DFT results

r2SCAN+rVV10 run on ordered W₀.₇₅Mo₀.₂₅Se₂ [P-6m2] finished: volume of the conventional unit cell = 247.9 Å³, number of atoms in the cell = 12
GGA-PBEsol run on HgCd₅S₂Se₄ [P3m1] finished: volume of the unit cell = 326.4 Å³, number of atoms in the cell = 12
GGA-PBEsol run on Ra3BaO4 [Cmmm] finished: volume of the unit cell (16 atoms) = 356.5 Å³
GGA-PBEsol run on In4AlAs4Bi [Cm] finished: unit cell volume = 579.6 Å³, number of atoms in the cell = 20
r2SCAN+rVV10 run on I3Cl [Cmc21] finished: volume of the conventional unit cell = 747.5 Å³, number of atoms in the cell = 16
BLYP run on MoNa₃O₄Cl [P4/nmm] finished: volume of the conventional unit cell (18 atoms) = 318.6 Å³
r²SCAN run on EuScGe2O7 [C2] finished: volume of the unit cell = 293.7 Å³, number of formula units Z = 2
SevenNet-l3i5 (machine-learned potential) run on LiF [Fm-3m] finished: unit-cell volume (8 atoms) = 68.17 Å³